Computed values

Formula & Symmetry & Method & Result \\
\hline
In2MoSbO8 & Cmmm & r2SCAN+U & 11 component of the elastic stiffness tensor in Voigt notation 451 GPa; 12 component of the elastic stiffness tensor in Voigt notation 39.5 GPa; 13 component of the elastic stiffness tensor in Voigt notation 158 GPa; 22 component of the elastic stiffness tensor in Voigt notation 307 GPa; 23 component of the elastic stiffness tensor in Voigt notation 131 GPa; 33 component of the elastic stiffness tensor in Voigt notation 419 GPa \\
NaCl-type CPa & - & r²SCAN & 11 component of the elastic stiffness tensor in Voigt notation 310 GPa; 12 component of the elastic stiffness tensor in Voigt notation 115 GPa; 44 component of the elastic stiffness tensor in Voigt notation 77.1 GPa \\
AsGeRu2 & Pmc21 & r²SCAN & 44 component of the elastic stiffness tensor in Voigt notation 87.2 GPa; 55 component of the elastic stiffness tensor in Voigt notation 120 GPa; 66 component of the elastic stiffness tensor in Voigt notation 109 GPa \\
Ca3In4Mg2 & C2/m & r²SCAN & 11 component of the elastic stiffness tensor in Voigt notation 65.3 GPa; 12 component of the elastic stiffness tensor in Voigt notation 23.9 GPa; 13 component of the elastic stiffness tensor in Voigt notation 21.2 GPa; 22 component of the elastic stiffness tensor in Voigt notation 94.0 GPa; 23 component of the elastic stiffness tensor in Voigt notation 17.6 GPa; 33 component of the elastic stiffness tensor in Voigt notation 76.1 GPa \\